DFT results

Within r²SCAN, AgScSe2 [P-3m1] is found to have an electric field gradient Vzz at Ag of -0.80 ×10²¹ V/m², an electric field gradient asymmetry η at the silver nucleus of 0.00, an electric field gradient Vzz at Sc of -0.137 ×10²¹ V/m², an electric field gradient asymmetry η at the scandium nucleus of 0.00, a magnitude of the Sc quadrupole coupling constant of 0.729 MHz and a highest pure quadrupole resonance frequency of scandium of 0.156 MHz.

MoZn6 [Fm-3m] was studied in r²SCAN, where its electric field gradient Vzz at Mo equals 0.00 ×10²¹ V/m², its electric field gradient Vzz at Zn equals -12.7 ×10²¹ V/m², its electric field gradient asymmetry η at the zinc nucleus equals 0.18, its magnitude of the Zn quadrupole coupling constant equals 37.5 MHz and its highest pure quadrupole resonance frequency of zinc equals 11.2 MHz.